{"compound": "C6H15BrN3NaO3", "space_group": "P31c", "method": "r2SCAN+rVV10 and r2SCAN", "electron–LO-phonon coupling constant αe": 2.05, "e⁻ polaron binding energy [meV]": 79, "electron polaron effective mass [m0]": 0.84, "effective LO phonon energy ħω_LO [meV]": 38}
{"compound": "monoclinic Sr2GaGeN", "space_group": "P2_1/m, #11", "system": "substitutional boron impurity at the germanium site", "method": "r2SCAN with HSE06 band edges", "remark": "further charges may be stable", "number of unpaired spins in charge state 0": 1, "number of unpaired spins in charge state -1": 0.00}
{"compound": "monoclinic AuInGa3", "space_group": "P2_1/m, #11", "method": "r2SCAN", "ωp [eV]": 6.37, "vF,rms [×10⁵ m/s]": 9.55, "bulk resistivity × electron mean free path [×10⁻¹⁶ Ω m²]": 12.3, "ħω_p,min [eV]": 5.53, "maximum plasma energy ħω_p [eV]": 7.32, "electrical resistivity times electron mean free path (ρ·λ) for transport along the best axis [×10⁻¹⁶ Ω m²]": 9.83}
{"compound": "hexagonal MnBe2", "space_group": "P6_3/mmc, #194", "method": "r2SCAN", "bulk modulus K [GPa]": 104}
{"compound": "Cs2Gd4Cu4S9", "space_group": "C2/m", "method": "r2SCAN", "Bader volume averaged over Cs sites [Å3]": 33.0, "Bader volume averaged over Gd sites [Å3]": 16.6, "Bader volume averaged over Cu sites [Å3]": 14.2, "Bader volume averaged over S sites [Å3]": 27.6}
{"compound": "YInWO6", "space_group": "P42nm", "system": "electrons", "method": "HSE06 with spin–orbit coupling", "Seebeck coefficient at 300 K and a carrier concentration of 1e+18 cm⁻³ [uV/K]": -658, "Seebeck coefficient at 300 K and a carrier concentration of 1e+19 cm⁻³ [uV/K]": -460, "Seebeck coefficient at 300 K and a carrier concentration of 1e+20 cm⁻³ [uV/K]": -264, "Seebeck coefficient at 300 K and a carrier concentration of 1e+21 cm⁻³ [uV/K]": -89}
{"compound": "vacancy-ordered double perovskite Cs2TeI6", "system": "p-type conduction", "method": "HSE06 with spin–orbit coupling", "Seebeck coefficient at 300 K and a carrier concentration of 1e+18 cm⁻³ [uV/K]": 658, "Seebeck coefficient at 300 K and a carrier concentration of 1e+19 cm⁻³ [uV/K]": 460, "Seebeck coefficient at 300 K and a carrier concentration of 1e+20 cm⁻³ [uV/K]": 265, "Seebeck coefficient at 300 K and a carrier concentration of 1e+21 cm⁻³ [uV/K]": 81}
{"compound": "tetragonal YIrPdGe2", "space_group": "I-4m2, #119", "method": "r2SCAN", "elastic constant C11 [GPa]": 194, "elastic constant C12 [GPa]": 81.7, "elastic constant C13 [GPa]": 126, "elastic constant C33 [GPa]": 218, "elastic constant C44 [GPa]": 58.7, "elastic constant C66 [GPa]": 20.1}
{"compound": "BaNp2N4", "space_group": "Fd-3m", "method": "r2SCAN", "cohesive energy (E_coh) [eV/atom]": 5.63, "heat of formation with spin-orbit effects included [eV/atom]": -1.399}
{"compound": "Ga", "space_group": "Pa-3", "method": "r2SCAN", "remark": "doubtful", "N(E) within ~0.2 eV of EF [states/eV per atom]": 0.333}
{"compound": "Y2Ir5B4", "space_group": "Fmmm", "method": "r2SCAN", "absorptive part of the interband relative permittivity at 3 eV": 13, "absorptive part of the interband relative permittivity at 5 eV": 9.1}
{"compound": "orthorhombic MoMn2B4", "space_group": "Immm, #71", "method": "SCAN+rVV10", "remark": "doubtful: it includes the strain energy of another functional's geometry", "E_form [eV/atom]": -0.44}
{"compound": "rhombohedral CdGa4P4S", "space_group": "R3m, #160", "method": "r2SCAN", "u_rms of Cd along c at 298 K [Å]": 0.099, "root-mean-square displacement of cadmium perpendicular to the c axis at 298 K [Å]": 0.125, "u_rms of Ga along c at 298 K [Å]": 0.086, "root-mean-square displacement of gallium perpendicular to the c axis at 298 K [Å]": 0.085, "u_rms of P along c at 298 K [Å]": 0.082, "root-mean-square displacement of phosphorus perpendicular to the c axis at 298 K [Å]": 0.080}
{"compound": "orthorhombic WGe2", "space_group": "Pnma, #62", "measured": "WGe2 (MoSi2 type, I4/mmm): density 12.1 g/cm³ (X-ray density, Ge-rich limit of homogeneity range, X-ray powder diffraction)", "method": "revTPSS", "density [g/cm³]": 11.78, "density of states at the Fermi energy [per eV per atom]": 0.13}
{"compound": "tetragonal CaRuP", "space_group": "P4/nmm, #129", "method": "r2SCAN", "R at λ = 450 nm [%]": 38, "R at λ = 550 nm [%]": 44, "R at λ = 633 nm [%]": 44, "R at λ = 650 nm [%]": 44}
{"compound": "orthorhombic CaAgGe2", "space_group": "Pnma, #62", "method": "r2SCAN", "volume-normalized absorption cross section of a small nanosphere in water (400–700 nm) [μm²/μm³]": 12, "volume-normalized absorption cross section of a small nanosphere in water (700–1350 nm) [μm²/μm³]": 7.0}
{"compound": "cubic CsPo2O6", "space_group": "Fd-3m, #227", "method": "r2SCAN", "bulk modulus K [GPa]": 90}
{"compound": "cubic Pd3Al", "space_group": "Pm-3m, #221", "method": "PBEsol", "cell volume per atom [Å³/atom]": 14.3}
{"compound": "tetragonal NiIr3Zn4", "space_group": "I4/mmm, #139", "method": "r2SCAN", "Ni 3d electron count per atom (filled states)": 9.0, "mean energy of the filled nickel 3d states measured from the Fermi level [eV]": -1.41, "Ir 5d electron count per atom (filled states)": 8.5, "mean energy of the filled iridium 5d states measured from the Fermi level [eV]": -2.39, "Zn 3d electron count per atom (filled states)": 9.9, "mean energy of the filled zinc 3d states measured from the Fermi level [eV]": -6.95}
{"compound": "trigonal CoRh", "space_group": "P-3m1, #164", "method": "PET-OMat-S (machine-learned potential)", "Voigt–Reuss–Hill shear modulus [GPa]": 105.2, "polycrystalline Young's modulus (Hill) [GPa]": 269.6, "second-order elastic constant C11 [GPa]": 368.0, "second-order elastic constant C12 [GPa]": 134.4, "second-order elastic constant C13 [GPa]": 117.2, "second-order elastic constant C33 [GPa]": 374.1}
{"compound": "C5H13ClN2O2S", "space_group": "P21/m", "method": "r2SCAN+rVV10", "electron effective mass m* [m0]": 1.10}
{"compound": "La3Rh2CuIn3", "space_group": "P-62m", "method": "r2SCAN", "bulk modulus K [GPa]": 82}
{"compound": "cubic ZrNi4Ru", "space_group": "F-43m, #216", "method": "r2SCAN", "ε1 at 633 nm": -1.5, "imaginary part of the relative permittivity at 633 nm": 23}
{"compound": "Mg4Te3S", "space_group": "Pmn21", "system": "electrons", "method": "r2SCAN with spin–orbit coupling", "Seebeck coefficient at 300 K and a carrier concentration of 1e+18 cm⁻³ [uV/K]": -302, "Seebeck coefficient at 300 K and a carrier concentration of 1e+19 cm⁻³ [uV/K]": -127, "Seebeck coefficient at 300 K and a carrier concentration of 1e+20 cm⁻³ [uV/K]": -35}
{"compound": "monoclinic In3GaSeS3", "space_group": "Pm, #6", "system": "biaxially strained by -2% in the (001) plane", "method": "HSE06", "wavenumber of the lowest-lying optical phonon at the Brillouin zone centre (negative if imaginary) [1/cm]": 44.22}
{"compound": "alpha-quartz GeO2", "space_group": "P3121", "system": "P on Ge's site", "method": "HSE06", "remark": "the host may rearrange around P_Ge(-1)", "metastable (0/−1) CTL above the VBM [eV]": 4.22, "metastable (0/−1) CTL below the CBM [eV]": 1.24}
{"compound": "orthorhombic Sr2Bi2O7", "space_group": "Imma, #74", "method": "r2SCAN", "mean vibrational wavenumber of the Sr sublattice [1/cm]": 125, "mean vibrational wavenumber of the Bi sublattice [1/cm]": 157, "mean vibrational wavenumber of the O sublattice [1/cm]": 381}
{"compound": "monoclinic Zn2Ge2As3P", "space_group": "C2, #5", "system": "600 K", "method": "r2SCAN", "a-axis lattice thermal conductivity of a single 100 nm grain [W/(m·K)]": 4.3, "phonon thermal conductivity in the b direction inside one 100 nm grain [W/(m·K)]": 4.7, "c-axis lattice thermal conductivity of a single 100 nm grain [W/(m·K)]": 4.5}
{"compound": "RaFe2F7", "space_group": "P-1", "method": "r2SCAN+U", "main component Vzz of the EFG tensor at Ra [×10²¹ V/m²]": -11.5, "EFG asymmetry parameter η at the Ra site": 0.67}
{"compound": "CeGdPt6", "space_group": "P4/mmm", "method": "r2SCAN", "shortest Ce–Pt bond length [Å]": 2.91, "shortest Pt–Pt distance [Å]": 2.91, "shortest Gd–Pt bond length [Å]": 2.92}
{"compound": "triclinic Y3BiO7", "space_group": "P-1, #2", "method": "r2SCAN", "elastic constant C44 [GPa]": 75.0, "elastic constant C55 [GPa]": 74.1, "elastic constant C66 [GPa]": 82.6, "elastic constant C14 [GPa]": 2.4, "elastic constant C15 [GPa]": -1.9, "elastic constant C16 [GPa]": -2.4}
{"compound": "cubic Mg4La4Al3CdIn4", "space_group": "P-43m, #215", "method": "r2SCAN", "density [g/cm³]": 5.330, "mean distance to the closest neighbouring atom [Å]": 3.194, "lattice parameter a [Å]": 7.409, "average Al-site bond length (8 nearest neighbors) [Å]": 3.200}